With r2SCAN meta-GGA, we obtain for the scandium sulfide Sc2S (Pnma) an E_above_hull of 81 meV/atom, a crystal binding energy relative to isolated atoms of 5.00 eV per atom, an electronic DOS g(EF) of 0.66 per eV per atom, an unrenormalised electronic heat capacity coefficient of 4.65 mJ/(mol K²) and a density of 3.59 g cm⁻³.

With r2SCAN meta-GGA, we obtain for MnNi3Pt12 intermetallic (P4/mmm) an E_above_hull of 18 meV/atom, a crystal binding energy relative to isolated atoms of 5.52 eV per atom, an electronic DOS g(EF) of 1.21 per eV per atom, an unrenormalised electronic heat capacity coefficient of 45.6 mJ/(mol K²), a density of 18.46 g cm⁻³ and a formation enthalpy with spin-orbit coupling of -0.177 eV per atom.

Calculations on Sr2RhIrSn4 (Amm2) with r2SCAN meta-GGA yield an E_above_hull of 2 meV/atom, a crystal binding energy relative to isolated atoms of 4.29 eV per atom, an electronic DOS g(EF) of 0.42 per eV per atom, an unrenormalised electronic heat capacity coefficient of 8.00 mJ/(mol K²), a density of 8.03 g cm⁻³ and a formation enthalpy with spin-orbit coupling of -0.638 eV per atom.

Calculations on the lanthanum platinum phosphide La2Pt4P3 (I-4m2) with r2SCAN meta-GGA yield an E_above_hull of 0.0 meV/atom, a crystal binding energy relative to isolated atoms of 5.80 eV per atom, an electronic DOS g(EF) of 0.26 per eV per atom, an unrenormalised electronic heat capacity coefficient of 5.58 mJ/(mol K²), a density of 11.24 g cm⁻³ and a formation enthalpy with spin-orbit coupling of -1.243 eV per atom.

Calculations on the strontium silver chloride SrAgCl4 (Pmmn) with r2SCAN+rVV10 yield an E_above_hull of 46 meV/atom, a crystal binding energy relative to isolated atoms of 3.43 eV per atom, an electronic DOS g(EF) of 0.12 per eV per atom, an unrenormalised electronic heat capacity coefficient of 1.74 mJ/(mol K²) and a density of 3.64 g cm⁻³.

Calculations on the scandium aluminum carbide Sc3Al3C (Fd-3m) with r2SCAN meta-GGA yield an E_above_hull of 68 meV/atom, a crystal binding energy relative to isolated atoms of 4.89 eV per atom, an electronic DOS g(EF) of 0.61 per eV per atom, an unrenormalised electronic heat capacity coefficient of 10.15 mJ/(mol K²) and a density of 3.21 g cm⁻³.

Calculations on Na4Ce3ThS8 (R-3m) with r2SCAN meta-GGA yield an E_above_hull of 24 meV/atom, a crystal binding energy relative to isolated atoms of 4.90 eV per atom, an electronic DOS g(EF) of 0.60 per eV per atom, an unrenormalised electronic heat capacity coefficient of 22.6 mJ/(mol K²), a density of 4.21 g cm⁻³ and a formation enthalpy with spin-orbit coupling of -2.035 eV per atom.

Calculations on SrAu3Sn (I4mm) with r2SCAN meta-GGA yield an E_above_hull of 36 meV/atom, a crystal binding energy relative to isolated atoms of 3.60 eV per atom, an electronic DOS g(EF) of 0.43 per eV per atom, an unrenormalised electronic heat capacity coefficient of 5.10 mJ/(mol K²), a density of 10.83 g cm⁻³ and a formation enthalpy with spin-orbit coupling of -0.532 eV per atom.